YFBr2 in Immm
functional: r2SCAN+D3(BJ)
unit cell volume: 228.3 Å³
number of atoms in the cell: 8

Al2PuAmO6 in I-42m
functional: r2SCAN+U
unit cell volume (20 atoms): 211.2 Å³

SiGe in P-3m1
functional: GFN1-xTB (tight binding)
unit cell volume: 185.5 Å³
number of atoms in the cell: 8
volume per atom: 23.18 Å³

Tl2Cu2HfS4 in C2/m
functional: r²SCAN
unit cell volume: 379.8 Å³
number of atoms in the cell: 18

MgNi2Ir in Cmmm
functional: r²SCAN
unit cell volume: 100.9 Å³
number of formula units Z: 2
volume per atom: 12.61 Å³

Sr2MnVO6 in P4/mmm
functional: GGA-PBEsol
unit cell volume (10 atoms): 110.1 Å³

fluorite-type SrCl2 in Fm-3m
functional: r²SCAN
unit cell volume (Z = 4): 342.6 Å³
volume per atom: 28.55 Å³

MgRuCoSi in F-43m
functional: PET-OMat-S (machine-learned potential)
unit cell volume: 201.6 Å³
number of atoms in the cell: 16
volume per atom: 12.60 Å³

RbHCl2 in R-3m
functional: r2SCAN+rVV10
unit cell volume (hexagonal axes): 405.5 Å³
number of atoms in the cell: 12

COSe in R3m
functional: r2SCAN+D3(BJ)
unit cell volume (hexagonal axes, 9 atoms): 204.0 Å³
volume per atom: 22.67 Å³

CoAlCl6 in C2/m
functional: rev-vdW-DF2
unit cell volume: 672.7 Å³
number of formula units Z: 4

LuNiGa2 in Cmcm
functional: r²SCAN
unit cell volume: 259.7 Å³
number of atoms in the cell: 16

Au2InSb2 in P6_3/mmc
functional: PET-OMAD-S (machine-learned potential)
unit cell volume: 240.1 Å³
number of atoms in the cell: 10

LiPt2H7 in I4/mmm
functional: r²SCAN
unit cell volume (20 atoms): 182.4 Å³
volume per atom: 9.120 Å³

tungstenite (tungsten disulphide) in P6_3/mmc
functional: LDA
unit cell volume: 102.6 Å³
number of formula units Z: 2

Ag3SeF2 in Immm
functional: SevenNet-0 (machine-learned potential)
remark: doubtful: it relaxed to a cell whose proportions differ from the given one's by over 8%
unit cell volume: 207.9 Å³
number of atoms in the cell: 12
volume per atom: 17.33 Å³

Al3Ga3S6Te2Se in Cm
functional: GGA-PBEsol
unit cell volume: 710.6 Å³
number of formula units Z: 2

zirconium titanate in Pca2_1
functional: LDA
unit cell volume (24 atoms): 247.9 Å³

LiZnSH in R-3m
functional: r2SCAN+D3(BJ)-ATM+SOC
unit cell volume (hexagonal axes): 342.0 Å³
number of atoms in the cell: 24
volume per atom: 14.25 Å³

InSbSe2 in P4/mmm
functional: r²SCAN
unit cell volume (4 atoms): 103.7 Å³
volume per atom: 25.93 Å³

K2WF4Cl2 in P4/mmm
functional: PET-MAD-S 1.6 (machine-learned potential)
remark: doubtful: it relaxed to a cell whose proportions differ from the given one's by over 8%
unit cell volume: 187.0 Å³
number of formula units Z: 1

tungsten diarsenide in C2/m
functional: AM05
unit cell volume: 198.3 Å³
number of formula units Z: 4

Ca2Cu in Pnma
functional: optB86b-vdW
unit cell volume (12 atoms): 351.8 Å³
volume per atom: 29.32 Å³

YO2 in Amm2
functional: MACE-MPA-0 (machine-learned potential)
unit cell volume (12 atoms): 158.9 Å³